Formula	Space group	Functional	Result
Au3Pt2Y3	P-62m	SevenNet-0 (machine-learned potential)	unit cell volume (Z = 1) 176.8 Å³
WTl2Br6	Fm-3m	r²SCAN	volume of the conventional unit cell 1106 Å³; number of atoms in the cell 36
Ti3CaSr2O9	P4/mmm	r²SCAN	volume of the conventional unit cell (15 atoms) 176.4 Å³; volume per atom 11.76 Å³
beta-hafnium	-	r²SCAN	unit-cell volume (2 atoms) 44.32 Å³